First-principles data

WZrC (P-62m) by DFT-PBEsol -> unit-cell volume (Z = 3) 118.5 Å³
Fe3Ga3Ge2 (P-1) by DFT (r2SCAN) -> unit cell volume (16 atoms) 226.2 Å³
sodium tetrahydroaluminate (NaAlH4) (I41/a) by DFT (r2SCAN) -> unit cell volume (Z = 4) 271.4 Å³
AlGa2B2As5 (R3m) by DFT (r2SCAN) -> unit cell volume (hexagonal axes) 1147 Å³, number of atoms in the cell 60
Au3Mn2 (I4/mmm) by DFT (r2SCAN) -> volume of the unit cell (Z = 2) 166.6 Å³
SnZrSe4 (C2/m) by PBE+D3(BJ) -> unit cell volume 302.2 Å³, number of formula units Z 2, volume per atom 25.19 Å³
Ag3Ni3La2Sr (P-62m) by DFT (r2SCAN) -> volume of the conventional unit cell 201.5 Å³, number of formula units Z 1
wurtzite indium mononitride by GFN1-xTB (tight binding) -> cell volume V 69.67 Å³, number of formula units Z 2
PbPd9 (Cmmm) by DFT (r2SCAN) -> volume of the unit cell 313.8 Å³, number of formula units Z 2
CuInW2O8 (C2/c) by PET-OMAD-S (machine-learned potential) -> volume of the conventional unit cell (48 atoms) 553.5 Å³, volume per atom 11.53 Å³
ZrHfSiBr2 (P3m1) by r2SCAN+rVV10 -> unit cell volume 118.6 Å³, number of atoms in the cell 5, volume per atom 23.72 Å³
rock-salt cadmium monoxide by hybrid DFT (HSE06) -> unit cell volume (8 atoms) 105.3 Å³
PdCaF4 (I4/mcm) by DFT (r2SCAN) -> volume of the unit cell (Z = 4) 321.8 Å³
GaInPSb (P2221) by DFT (LDA) -> conventional cell volume 208.8 Å³, number of formula units Z 2
AlGaIn2N4 (Pm) by DFT-PBE -> unit-cell volume (8 atoms) 108.6 Å³, volume per atom 13.57 Å³
InCuSiGeO6 (R3) by SevenNet-0 (machine-learned potential) -> cell volume V (hexagonal axes) 298.6 Å³, number of atoms in the cell 30, volume per atom 9.954 Å³
cubic SrRuO3 (Pm-3m) by MACE-MPA-0 (machine-learned potential) -> cell volume (Z = 1) 63.10 Å³
Pd4SeS7 (R3) by DFT-PBEsol -> cell volume (hexagonal axes) 614.1 Å³, number of atoms in the cell 36
Pb3Mn3Se5Te (P3m1) by DFT (r2SCAN) -> volume of the conventional unit cell 305.2 Å³, number of formula units Z 1, volume per atom 25.43 Å³
TaNaTe2 (P63/mmc) by r2SCAN+rVV10 -> cell volume 198.9 Å³, number of formula units Z 2
yellow-phase RbSnI3 (Pnma) by r2SCAN+rVV10 -> volume of the unit cell (Z = 4) 825.0 Å³
PtIrLi2 (P-6m2) by r2SCAN+rVV10 -> volume of the conventional unit cell (4 atoms) 53.00 Å³, volume per atom 13.25 Å³
AuNb (P4/mmm) by AM05 -> unit cell volume (2 atoms) 33.65 Å³, volume per atom 16.83 Å³
GaV5C2 (Amm2) by DFT (r2SCAN) -> cell volume V 188.8 Å³, number of formula units Z 2